First-principles data

HSE06 hybrid DFT run on MgMnBr₆ in P312 finished: total magnetic moment per atom = 0.38 μB per atom
r2SCAN meta-GGA run on ZrNbMn₄ in R3m finished: total magnetic moment per atom = 0.77 μB per atom
r²SCAN+rVV10 run on PtTe5 in C2/m finished: total magnetic moment per atom = 0.00 μB per atom
r²SCAN+U run on YAg₂CuF₈ in P-1 finished: total magnetic moment per atom = 0.00 μB per atom
r2SCAN meta-GGA run on HfCrAs in P-62m finished: total magnetic moment per atom = 0.83 μB per atom
r2SCAN meta-GGA run on MgGaF₅ in C2/c finished: total magnetic moment per atom = 0.00 μB per atom
r²SCAN+rVV10 run on (KrF₂)₂·HF in Cm finished: total magnetic moment per atom = 0.00 μB per atom
r2SCAN meta-GGA run on NaGdAs₂O₇ in C2 finished: total magnetic moment per atom = 0.64 μB per atom
r²SCAN+rVV10 run on Ag2CdCl6 in P21/c finished: total magnetic moment per atom = 0.00 μB per atom
r²SCAN+U run on Ca8Mn5Ti3O23 in Pmm2 finished: total magnetic moment per atom = 0.44 μB per atom
r²SCAN+U run on Ba₂Cu₂CrF₁₂ in P-1 finished: total magnetic moment per atom = 0.00 μB per atom
r2SCAN meta-GGA run on IrCo2Cu2Al in Imm2, at 6 GPa finished: total magnetic moment per atom = 0.63 μB per atom
r2SCAN meta-GGA run on PdP₃O₉ in P-1 finished: total magnetic moment per atom = 0.08 μB per atom
r²SCAN+rVV10 run on Sn8(SCN)7(SeCN)F8 in Cm finished: total magnetic moment per atom = 0.00 μB per atom
r2SCAN meta-GGA run on Mn3Sb2 in R-3m finished: total magnetic moment per atom = 0.00 μB per atom
r2SCAN meta-GGA run on beta-W finished: total magnetic moment per atom = 0.00 μB per atom
r²SCAN+U+rVV10 run on KMgMnCl₆ in C2/c finished: total magnetic moment per atom = 0.44 μB per atom
r²SCAN+U run on SrLaCuAlO₅ in Pbcm finished: total magnetic moment per atom = 0.00 μB per atom
r²SCAN+rVV10 run on La₃CoBi in Pm-3m finished: total magnetic moment per atom = 0.00 μB per atom
AM05 run on rutile NiF2 in P42/mnm finished: total magnetic moment per atom = 0.00 μB per atom
optB88-vdW run on Ni5In in Cmmm finished: total magnetic moment per atom = 0.23 μB per atom
r2SCAN meta-GGA run on ordered Zr₀.₂Ti₀.₈Be in P4/mmm finished: total magnetic moment per atom = 0.00 μB per atom
DFT (PBEsol) run on VTl₂F₄ in I4/mmm, ε_biax = +0.8% in the (001) plane finished: total magnetic moment per atom = 0.40 μB per atom
r2SCAN meta-GGA run on Sc₂Fe₅GeB₂ in P4/mbm finished: total magnetic moment per atom = 0.74 μB per atom